{"compound": "SbSeO", "space_group": "I4/mmm", "system": "on the lattice of BiSeO", "method": "DFT-r2SCAN", "lowest q = 0 optical phonon frequency ν_opt (minus sign if imaginary) [1/cm]": -163.8}